{"compound": "Pt5 Rh5 V2", "space_group": "C2/m", "method": "r2SCAN", "single-crystal elastic constant C11 [GPa]": 411, "single-crystal elastic constant C12 [GPa]": 215, "single-crystal elastic constant C13 [GPa]": 194, "single-crystal elastic constant C22 [GPa]": 405, "single-crystal elastic constant C23 [GPa]": 212, "single-crystal elastic constant C33 [GPa]": 408}
{"compound": "N1 O1 Sb1 Th2", "space_group": "I4̄m2", "system": "(100) face, 10.0 Å film", "method": "PBEsol", "workfunction [eV]": 2.9}
{"compound": "C2 Ta1 W1", "space_group": "P6₃/mmc", "system": "(202̄3) face", "method": "r2SCAN", "surface energy [J m⁻²]": 2.1}
{"compound": "Rb2TlInBr4", "space_group": "P2/m", "method": "rMS-RPBEl", "formation enthalpy [eV atom⁻¹]": -1.2}
{"compound": "Cl6 Hg3 Se2 Zr1", "space_group": "P2₁/c", "method": "HSE06", "computed E_gap [eV]": 3.8}
{"compound": "Fe6 H1", "space_group": "P4/nmm", "method": "r2SCAN", "maximum on-site magnetic moment [μ_B]": 2.79, "magnetization [T]": 2.52, "magnitude of the spin polarization at the Fermi level [%]": 57, "ferromagnetic stabilization energy relative to the lowest competing magnetic order [meV per magnetic atom]": 85}
{"compound": "Cd(0001) on a CaO(110) (rock salt type) substrate", "method": "r2SCAN+rVV10", "remark": "this method failed a lab check: a work of adhesion's change between two substrates", "work of separation [J m⁻²]": 1.17, "work of adhesion (capped at twice the metal surface energy) [J m⁻²]": 0.92, "contact angle [deg]": 0}
{"compound": "Br6 Pu1 Tl1", "space_group": "R3̄", "method": "r2SCAN+rVV10", "m* of holes parallel to the (001) plane [m_0]": 14, "hole eff. mass (c direction) [m_0]": 11}
{"compound": "F2 O1 V1", "space_group": "Cc", "method": "r2SCAN+U", "energy above the convex hull [meV atom⁻¹]": 19, "crystal density [g/cm3]": 3.52, "measured": "F2 O1 V1 (phase not stated): density 3.396 g/cm³ (293 K, pycnometry)"}
{"compound": "cubic BaSnO₃", "system": "Mn dopant on a Sn site, in the growth that favours it most", "method": "r2SCAN with HSE06 band edges", "remark": "further charges may be stable", "ΔE_f(q = -1) with the Fermi energy at the VBM [eV]": 3.44, "ΔE_f(q = -2) with the Fermi energy at the VBM [eV]": 6.70}
{"compound": "Se1 Te2", "space_group": "R3m", "system": "(112̄0) face, terminated by a half layer of Se1 Te2, with Se1 Te2 beneath, from the bulk band edges", "method": "HSE06", "surface electron affinity (EA) [eV]": 4.7}
{"compound": "La2 Te1 Zn1", "space_group": "Cmcm", "method": "r2SCAN+rVV10", "product of resistivity and electron mean free path along the least favourable axis [×10⁻¹⁶ Ω m²]": 324}
{"compound": "S1 Sc2", "space_group": "P6₃mc", "method": "r2SCAN+D3(BJ)-ATM", "volume per atom [Å³ per atom]": 20}
{"compound": "BaIrSn2Ge", "space_group": "I4mm", "method": "r2SCAN", "interband ε_2 at 3 eV": 13, "interband ε_2 at 5 eV": 8.7}
{"compound": "Hg3 Y1", "space_group": "P6₃/mmc", "method": "PBEsol with spin–orbit coupling", "plasma energy ħω_p along a [eV]": 4.9, "c-axis plasma frequency [eV]": 4.7}
{"compound": "Co1 Dy1 Ge1", "space_group": "Pnma", "method": "r2SCAN+DMFT at 600 K with a fixed double counting, paramagnetic", "remark": "4f levels left out; 4f moments left out", "DMFT bandgap E_g in the PM phase [eV]": 0.0, "DMFT mass enhancement 1/Z": 1.40, "DMFT Sommerfeld coefficient per mole of formula units [mJ/(mol K²)]": 6.5, "maximum instantaneous local moment along a single axis (DMFT) [μ_B]": 1.45, "largest long-lived local moment along one axis in paramagnetic DMFT [μ_B]": 0.20}
{"compound": "Ca3 Cu3 Mg1", "space_group": "Cmcm", "method": "r2SCAN", "absorption cross section per unit volume of a small sphere in water from 400 to 700 nm [μm²/μm³]": 42, "absorption cross section per unit volume of a small sphere in water from 700 to 1350 nm [μm²/μm³]": 3.6}
{"compound": "Ag1 F6 P1", "space_group": "R3̄m", "method": "r2SCAN+rVV10", "mean Bader effective charge Q_B of Ag [e]": 0.89, "mean Bader effective charge Q_B of P [e]": 4.00, "mean Bader effective charge Q_B of F [e]": -0.81}
{"compound": "ZnAl2Se4", "space_group": "I-4", "system": "Al vacancy, site 2b at 0 0 0.5", "method": "r2SCAN with HSE06 band edges", "emission FWHM at 300 K for electron capture in charge state -2 [eV]": 0.34}
{"compound": "Pt1 Ti1 Zn1", "space_group": "Cmcm", "method": "r2SCAN", "principal EFG component V_zz at the Ti site [×10²¹ V/m²]": -1.50, "Ti-site field-gradient asymmetry parameter": 0.41, "Ti quadrupolar coupling constant C_Q (absolute value) [MHz]": 8.98, "highest Ti NQR frequency [MHz]": 1.89, "principal EFG component V_zz at the Zn site [×10²¹ V/m²]": 7.75, "Zn-site field-gradient asymmetry parameter": 0.07}
{"compound": "I4/mcm Zr₂Si(101) grown on Fd3̄m LaRh₂(100)", "method": "r2SCAN+rVV10", "work of separation [J m⁻²]": 4.05, "shortest interatomic distance across the interface [angstrom]": 2.35, "ΔΦ (Zr₂Si relative to LaRh₂) [eV]": -0.545}
{"compound": "Au1 Cu4 Pd4", "space_group": "I4/mmm", "method": "r2SCAN", "shear modulus [GPa]": 50.9, "Young's modulus E [GPa]": 139, "lateral contraction ratio ν": 0.36, "crystal density [g/cm3]": 11.7, "inverse volume compressibility [GPa]": 171, "Ranganathan–Ostoja-Starzewski anisotropy index": 1.6}
{"compound": "BaCuZn3", "space_group": "Cmcm", "method": "r2SCAN", "interband ε_2 at 0.5 eV": 92, "interband ε_2 at 0.75 eV": 58, "interband ε_2 at 1 eV": 50, "interband ε_2 at 1.25 eV": 33, "interband ε_2 at 1.5 eV": 24, "interband ε_2 at 2 eV": 17}
{"compound": "Ba2 Sn1", "space_group": "Pnma", "system": "(100) face, Ba-terminated, with Ba beneath", "method": "r2SCAN", "outward shift δz of outer Ba atoms with respect to mid-slab [angstrom]": -0.60}
{"compound": "HfV(PO4)3", "space_group": "R3c", "method": "r2SCAN", "upper limit of the phonon spectrum [cm-1]": 1295}
{"compound": "LaAu4", "space_group": "I4/mmm", "method": "PET-OMat-S (machine-learned potential)", "remark": "without LO-TO splitting", "highest-frequency Γ mode without LO–TO splitting [cm-1]": 158}
{"compound": "amorphous Y84Hf9Ti7 oxide", "method": "r2SCAN", "remark": "a learned potential made the glass", "ε(0)": 19.836}
{"compound": "Cu2 O4 Zn1", "space_group": "Fd3̄m", "method": "r2SCAN", "phonon contribution to the Helmholtz free energy (T = 50 K) [meV atom⁻¹]": 68, "phonon contribution to the Helmholtz free energy (T = 100 K) [meV atom⁻¹]": 67, "phonon contribution to the Helmholtz free energy (T = 200 K) [meV atom⁻¹]": 60, "phonon contribution to the Helmholtz free energy (T = 298 K) [meV atom⁻¹]": 45, "phonon contribution to the Helmholtz free energy (T = 600 K) [meV atom⁻¹]": -34, "phonon contribution to the Helmholtz free energy (T = 1000 K) [meV atom⁻¹]": -195}
{"compound": "Sc5Ga3", "space_group": "C2/m", "system": "Sc migration by the vacancy mechanism, path: the easiest", "method": "r2SCAN on a learned potential's paths", "barrier height for migration [eV]": 0.78}
{"compound": "Ga1 O1 Sc3", "space_group": "Pmmm", "method": "r2SCAN-L", "volume per atom [Å³ per atom]": 17}
{"compound": "Cu2 Mo1 O4", "space_group": "Fd3̄m", "method": "r2SCAN", "electronic contribution to the dielectric constant": 11.2, "ε_ionic": 3.77, "optical refractive index": 3.35, "birefringence δ": 0.000, "sub-bandgap reflectance": 0.291, "electronic part of the polarisability (α_el) [Å³ per formula unit]": 14.5}
{"compound": "Ir2 Ni3 Rh3", "space_group": "C2/m", "method": "r2SCAN", "density of electronic states at ε_F [per eV per atom]": 1.21}